First-principles data

## amorphous Si2N2O, Sn_Si, mean over sites
HSE results
remark: this method failed its lab check in oxides; a learned potential made the glass
effective correlation energy U (charge -1): -0.17 eV

## KIn2PuI6 in R3
r2SCAN+rVV10 results
hole mass (in the ab plane): 0.87 m_e
hole mass (along c): 1.6 m_e

## tetragonal In4GeSb2Po in I-42m
r2SCAN+rVV10 results
field gradient Vzz (In): 14.7 ×10²¹ V/m²
field gradient's asymmetry (In): 0.75
quadrupole coupling size (In): 275 MHz
highest NQR line (In): 43.6 MHz
field gradient Vzz (Ge): -0.85 ×10²¹ V/m²
field gradient's asymmetry (Ge): 0.00

## tetragonal VIr2Rh in P4/mmm, +1% biaxial strain in the (110) plane
LDA results
density of states within about 0.2 eV of the Fermi level: 0.556 states/eV per atom
mean Fermi velocity: 4.838 10⁵ m/s
energy relative to the unstrained cell: 6.034 meV/atom
mean in-plane stress, positive in tension: 7.298 GPa